DFT results

* ZnTl$_{2}$SiTe$_{4}$ [I$\bar{4}$2m, #121], neutral vacancy on the Tl sublattice, 32-atom cell, chemical potentials of the pure elements: r²SCAN+SOC formation energy 1.08 eV